{"compound": "Ti2FeIr2CuGa2", "space_group": "P-4m2", "method": "r2SCAN", "modulus of rigidity [GPa]": 62.1, "E-modulus [GPa]": 168, "Poisson ratio": 0.35, "density ρ [g/cm^3]": 11.1, "hydrostatic bulk modulus [GPa]": 189, "AU": 2.9}
{"compound": "ordered Ta0.5Nb2.5W", "space_group": "I4/mmm", "method": "r2SCAN", "modulus of rigidity [GPa]": 41.0, "E-modulus [GPa]": 115, "Poisson ratio": 0.41, "density ρ [g/cm^3]": 12.1, "hydrostatic bulk modulus [GPa]": 206, "AU": 0.85}
{"compound": "Bi2Te3-type In2Te3", "space_group": "R-3m", "method": "r²SCAN+rVV10", "modulus of rigidity [GPa]": 17, "E-modulus [GPa]": 43}
{"compound": "HgGeSe", "space_group": "P2_1/m", "method": "r²SCAN+rVV10", "modulus of rigidity [GPa]": 11.2, "E-modulus [GPa]": 29.9, "Poisson ratio": 0.33, "density ρ [g/cm^3]": 8.02, "hydrostatic bulk modulus [GPa]": 26.7, "AU": 4.9}
{"compound": "Sc7V9O24", "space_group": "P1", "method": "r²SCAN+U", "modulus of rigidity [GPa]": 84, "E-modulus [GPa]": 222}
{"compound": "FePd2Au3", "space_group": "P-1", "method": "r2SCAN", "modulus of rigidity [GPa]": 39.2, "E-modulus [GPa]": 109, "Poisson ratio": 0.39, "density ρ [g/cm^3]": 15, "hydrostatic bulk modulus [GPa]": 163, "AU": 1.3}
{"compound": "Hf2TiOs2Pd2", "space_group": "I4/mmm", "method": "PBEsol", "modulus of rigidity [GPa]": 88, "E-modulus [GPa]": 233}